DFT results

[PET-OMAD-S+D3(BJ) (machine-learned potential)] YSc2GaN4 [Cmmm]: unit cell volume (Z = 2) = 179.9 Å³
[DFT (PBE)] InGaAl2P4 [Cm]: cell volume = 354.0 Å³, number of formula units Z = 2